We ran r2SCAN+U on FeCr2Ti3(PO4)6 in P1 and found that its depth of the other spin channel's band edge below the valence band maximum is 0.09 eV and its CBM offset between the two spin channels is 0.01 eV.